r2SCAN meta-GGA run on SrPtZn (space group Pnma) finished: cell volume (Z = 4) = 260.9 Å³, volume per atom = 21.74 Å³
DFT (PBE) run on NaCeTi2O6 (space group Pmc2_1) finished: cell volume = 233.0 Å³, number of formula units Z = 2